Compound; Symmetry; Method; Result
Hf3CN2; P-62m; PET-OMAD-S (machine-learned potential); "unit-cell volume (Z = 1) 72.13 Å³; volume per atom 12.02 Å³"
FeSb2Ti5; I4/mcm, no. 140; DFT-r2SCAN; "conventional cell volume 556.2 Å³; number of atoms in the cell 32"
Ba(VO)2F8·H2O; Fdd2, no. 43; DFT-HSE06; cell volume V (Z = 8) 2509 Å³
Cu2GaInSe4; I-4, no. 82; r²SCAN+rVV10; "unit cell volume 365.4 Å³; number of formula units Z 2; volume per atom 22.84 Å³"
NV3; P6322, no. 182; DFT-HSE06; conventional cell volume (8 atoms) 89.25 Å³
MnP-type PtGe; Pnma; DFT-HSE06; cell volume V (Z = 4) 130.0 Å³
tetragonal silver gallium sulfide; -; PET-MAD-S 1.6 (machine-learned potential); "volume of the unit cell 344.7 Å³; number of atoms in the cell 16"
Co2O4PdSi; Fmm2, no. 42; PET-OMat-S (machine-learned potential); cell volume V (Z = 4) 391.0 Å³
NiS3SnZr; P21/m, no. 11; r²SCAN+rVV10; "volume of the unit cell 242.3 Å³; number of formula units Z 2"
Cs3Pd2RbSe3Te; P1, no. 1; DFT-PBEsol; conventional cell volume (10 atoms) 320.4 Å³
GaBAs2; R3m; DFT (LDA); unit cell volume (hexagonal axes, Z = 3) 211.0 Å³
CdF6Re; R-3, no. 148; DFT-r2SCAN; "volume of the unit cell (hexagonal axes, Z = 3) 349.9 Å³; volume per atom 14.58 Å³"